Simulation summary

[DFT (PBEsol)] Cu4TiAgPt4 in Pmmm, #47, (100) plane strained biaxially by -4.5%, remaining dimensions unchanged: min. optical phonon freq. at Γ (imag. as negative) = 52.37 1/cm
[r2SCAN meta-GGA] GaFeSi in F-43m, #216, constrained to the FeGaGe lattice (remark: doubtful: the cells may be in different spin or electronic states, so their differences needn't come from the stated change): min. optical phonon freq. at Γ (imag. as negative) = 215.6 1/cm
[BLYP+D3(BJ)] Mg3SSeTe in Imm2, #44: min. optical phonon freq. at Γ (imag. as negative) = 49.82 1/cm
[SevenNet-0 (machine-learned potential)] GaTa3 in Pm-3n, #223: min. optical phonon freq. at Γ (imag. as negative) = 87.61 1/cm
[PET-OMAD-S (machine-learned potential)] AlGa2Ta in I4/mmm, #139: min. optical phonon freq. at Γ (imag. as negative) = 105.6 1/cm
[SevenNet-0 (machine-learned potential)] TiS in P63/mmc: min. optical phonon freq. at Γ (imag. as negative) = 176.4 1/cm
[PET-OMat-S (machine-learned potential)] CuHf4N2S in P-6m2, #187: min. optical phonon freq. at Γ (imag. as negative) = 57.29 1/cm
[optPBE-vdW] GaY2 in I4/mmm, #139: min. optical phonon freq. at Γ (imag. as negative) = 97.03 1/cm
[r2SCAN meta-GGA] Y2CuZnAs2O2 in P-4m2, +0.8% biaxial strain in the (110) plane: min. optical phonon freq. at Γ (imag. as negative) = 51.95 1/cm
[r2SCAN meta-GGA] In2Te in R-3m, #166: min. optical phonon freq. at Γ (imag. as negative) = 44.73 1/cm
[BLYP] Ba2HgP2 in I4/mmm: min. optical phonon freq. at Γ (imag. as negative) = 38.03 1/cm
[PET-MAD-S 1.6 (machine-learned potential)] B2 PdAl in Pm-3m, -1.2% biaxial strain in the (001) plane: min. optical phonon freq. at Γ (imag. as negative) = 240.1 1/cm
[DFT-LDA] ZrAg2P2 in P-3m1, #164: min. optical phonon freq. at Γ (imag. as negative) = 101.7 1/cm
[r2SCAN meta-GGA] AlGa2PAs2 in Imm2, #44: min. optical phonon freq. at Γ (imag. as negative) = 80.67 1/cm, average κL at 300 K = 34.61 W m⁻¹ K⁻¹, isotropic average of the lattice thermal conductivity tensor at 300 K in the absence of isotopic disorder = 35.36 W m⁻¹ K⁻¹
[HSE06 hybrid DFT] Ca2Sr6N4Se in R3m, #160, -0.8% biaxial strain parallel to (0001): min. optical phonon freq. at Γ (imag. as negative) = 61.17 1/cm
[DFT-LDA] SnSi4C in Imm2: min. optical phonon freq. at Γ (imag. as negative) = 90.91 1/cm